Task: estimate the PBEsol+DMFT result for NiScP(001) surface (#62) (d$_{slab}$ = 3.5 Å).
Answer: electronic heat capacity coefficient γ 6.999 mJ/(mol K²)

Q: What does r²SCAN give for Ti3Nb2Al3 (Immm)?
A: The energy above hull is 64 meV/atom, the cohesive energy is 5.04 eV/atom, the states at Fermi level is 0.64 per eV per atom, the unenhanced Sommerfeld coefficient is 12.00 mJ/(mol K²) and the density is 5.09 g/cm³.